DFT results

Compound  Symmetry  Functional  Result
VTaC2  R-3m  DFT (PBEsol)  unit cell volume (hexagonal axes) 237.8 Å³; number of formula units Z 6
Ba2Ge4PbRh2Sn  Amm2  DFT (PBEsol)  cell volume V 454.8 Å³; number of atoms in the cell 20
Pb2SeTe  Pmm2  PET-MAD-S 1.6 (machine-learned potential)  unit-cell volume 132.3 Å³; number of formula units Z 1
Cl8CsFe2Tl  C2/m  r2SCAN+U+rVV10  unit cell volume (Z = 2) 762.2 Å³
Bi2ZnTiO6  P4mm  HSE06 hybrid DFT  volume of the conventional unit cell 135.3 Å³; number of atoms in the cell 10
AgBaGeLiSe4  I-4  WC  unit cell volume 412.7 Å³; number of atoms in the cell 16; volume per atom 25.79 Å³
AlLiS6Si2  Fdd2  r2SCAN meta-GGA  unit cell volume (80 atoms) 1792 Å³
NiSi2YZn  I-4m2  r2SCAN meta-GGA  unit-cell volume 156.5 Å³; number of atoms in the cell 10